Calculated properties

crystal; symmetry; method; plasma frequency [eV]; rms Fermi velocity [×10⁵ m/s]; resistivity times mean free path [×10⁻¹⁶ Ω m²]; lowest plasma frequency [eV]; highest plasma frequency [eV]; resistivity times mean free path along best axis [×10⁻¹⁶ Ω m²]
orthorhombic Ca-Ag-Zn compound Ca₂Ag₅Zn₄; Immm, no. 71; r2SCAN; 5.33; 8.08; 15.0; 4.17; 6.46; 11.3